Simulation summary

According to r2SCAN+U, Sr3ScCrO6 (space group R-3c) (at 600 K) has a κ_lat of 4.2 W/mK, a lattice thermal conductivity κ_pure of isotopically pure material of 4.2 W/mK, a κ_lat (grain size 100 nm) of 3.6 W/mK, a lattice thermal diffusivity of 1.4 mm²/s, an isochoric heat capacity per unit volume of 2.91 MJ/(m³ K) and a heat-capacity-weighted anharmonic linewidth-to-frequency ratio in percent of 3.4.